Computed values

ordered Hf0.5Ti1.5Ga (space group Pmc21) was studied in PET-OMAD-S (machine-learned potential), where its unit-cell volume (12 atoms) equals 203.9 Å³ and its volume per atom equals 16.99 Å³.
Within PBE, PbCaCd2O4 (space group P4/mmm) is found to have a unit cell volume of 126.8 Å³, a number of atoms in the cell of 8 and a volume per atom of 15.86 Å³.
HgC4H10S2 (space group C2/c) was studied in r2SCAN+D4, where its unit-cell volume (68 atoms) equals 729.0 Å³.
ClF3 (space group Cmc21) was studied in MACE-MPA-0+D3(BJ) (machine-learned potential) (remark: doubtful: it relaxed to a cell whose proportions differ from the given one's by over 8%), where its unit-cell volume equals 261.5 Å³ and its number of atoms in the cell equals 16.